cubic dicesium sodium yttrium hexachloride [Fm-3m, cubic] by r2SCAN+rVV10 and r2SCAN → Fröhlich coupling constant α for electrons 7.78, Frohlich coupling strength for holes 9.76, effective longitudinal optical phonon frequency 21 meV
tetragonal SnAlAgSe$_{4}$ [I-4, tetragonal] by r2SCAN+rVV10 and r2SCAN → Fröhlich coupling constant α for electrons 0.424, polaron binding energy for electrons 11 meV, polaron effective mass m*$_{p}$ (electron) 0.21 mₑ, Frohlich coupling strength for holes 0.761, E$_{bind}$ of the hole polaron 19 meV, m$_{pol}$ (holes) 0.83 mₑ
monoclinic VZrO$_{4}$F [C2/m, monoclinic] by r2SCAN → Fröhlich coupling constant α for electrons 3.29, polaron binding energy for electrons 253 meV, polaron effective mass m*$_{p}$ (electron) 3.7 mₑ, Frohlich coupling strength for holes 7.03, effective longitudinal optical phonon frequency 74 meV
tetragonal ordered Mg$_{0.25}$Hg$_{0.25}$Zn$_{0.5}$Se [I-42m, tetragonal] by r2SCAN+rVV10 and r2SCAN → Fröhlich coupling constant α for electrons 0.562, polaron binding energy for electrons 13 meV, polaron effective mass m*$_{p}$ (electron) 0.14 mₑ, Frohlich coupling strength for holes 1.22, E$_{bind}$ of the hole polaron 28 meV, m$_{pol}$ (holes) 0.74 mₑ